CaCuPuS3 (Cmcm) was studied in r²SCAN, where its magnitude of the Cu quadrupole coupling constant equals 5.49 MHz and its highest Cu NQR frequency equals 3.10 MHz.